DFT results

VGeSi in P4mm, no. 99 was studied in MACE-MPA-0 (machine-learned potential), where its unit cell volume equals 164.1 Å³ and its number of formula units Z equals 4.
Within PBEsol, YTaGe in P4/nmm, no. 129 is found to have a volume of the unit cell of 123.0 Å³ and a number of formula units Z of 2.
MgSnO2 in P4mm, no. 99 was studied in r2SCAN+rVV10, where its volume of the conventional unit cell equals 69.18 Å³ and its number of atoms in the cell equals 4.
Within r²SCAN, vanadium monosulfide in Fm-3m, no. 225 (remark: not the ground state) is found to have a conventional cell volume of 135.9 Å³ and a number of formula units Z of 4.
Rh7B3 in P63mc, no. 186 was studied in r²SCAN, where its cell volume V (20 atoms) equals 232.0 Å³ and its volume per atom equals 11.60 Å³.
Within r²SCAN, FeCo2B in Pnma, no. 62 is found to have a conventional cell volume of 152.2 Å³, a number of atoms in the cell of 16 and a volume per atom of 9.510 Å³.
BaCu2O2 in I41/amd, no. 141 was studied in PBE, where its conventional cell volume (20 atoms) equals 344.6 Å³.
Within revTPSS, trinickel silicide in Pm-3m, no. 221 is found to have a cell volume V of 41.20 Å³ and a number of atoms in the cell of 4.
Y6BeC5 in P63/mcm, no. 193 was studied in r2SCAN+rVV10, where its volume of the conventional unit cell (Z = 2) equals 414.7 Å³.
Within PBEsol+D3, In2Ga2P3Sb in Amm2, no. 38 is found to have a conventional cell volume of 396.1 Å³, a number of formula units Z of 2 and a volume per atom of 24.76 Å³.
LaErO3 in Pnma, no. 62 was studied in r²SCAN, where its conventional cell volume equals 298.2 Å³ and its number of atoms in the cell equals 20.
Within optB88-vdW, Pb2Zn3STe4 in R3m, no. 160 is found to have a unit cell volume (hexagonal axes, 30 atoms) of 989.5 Å³.
SbICl2F6 in P2/c, no. 13 was studied in r2SCAN+D4, where its cell volume (Z = 2) equals 386.0 Å³.
titanium nitride was studied in PBE, where its unit cell volume equals 76.75 Å³, its number of atoms in the cell equals 8 and its volume per atom equals 9.594 Å³.
YNiCuZn in R3m, no. 160 was studied in HISS, where its volume of the unit cell (hexagonal axes) equals 204.8 Å³, its number of formula units Z equals 3 and its volume per atom equals 17.06 Å³.
Within PBEsol, monoclinic lanthanum tantalate in P21/c, no. 14 is found to have a conventional cell volume (24 atoms) of 323.2 Å³ and a volume per atom of 13.47 Å³.
Within r2SCAN+rVV10, Mg3Hf2ZrNi3 in Amm2 is found to have a conventional cell volume of 302.2 Å³, a number of atoms in the cell of 18 and a volume per atom of 16.79 Å³.
In3Ga4PAs6 in Cm was studied in PBEsol, where its unit cell volume equals 686.5 Å³ and its number of formula units Z equals 2.
CaPd3In2 in P6mm, no. 183 was studied in r²SCAN, where its unit cell volume equals 123.6 Å³ and its number of atoms in the cell equals 6.
Within r²SCAN, Y2ScCu4Ge4 in Immm, no. 71 is found to have a unit cell volume of 372.5 Å³ and a number of atoms in the cell of 22.
Within r²SCAN, CoNiPd6 in P4/mmm, no. 123 is found to have a unit cell volume of 113.0 Å³ and a number of atoms in the cell of 8.
Within r²SCAN, MgGe2O4 in P2/m is found to have a unit cell volume of 90.37 Å³ and a number of formula units Z of 1.
ScAlO3 in R-3c was studied in PBE, where its volume of the conventional unit cell (hexagonal axes, Z = 6) equals 291.2 Å³ and its volume per atom equals 9.705 Å³.
Within r²SCAN, NaCa2Al3Si3 in P-62m, no. 189 is found to have a conventional cell volume of 204.0 Å³ and a number of formula units Z of 1.